First-principles data

## CdMn2UO6 (space group P1, no. 1)
r2SCAN+U+rVV10 results
net magnetic moment μ: 0.00 μB per atom

## UFe2Si2 (space group I4/mmm, no. 139), biaxial ε_∥ = +0.75%, (001) plane
DFT-LDA results
net magnetic moment μ: 0.00 μB per atom

## SrNi2F6(11-20) (space group P-31m, no. 162), 5.2 Å thin film
r2SCAN+rVV10 results
net magnetic moment μ: 0.44 μB per atom

## Rb2CuCl4 (space group Cmce)
optB86b-vdW results
remark: in its own antiferromagnetic order
net magnetic moment μ: 0.00 μB per atom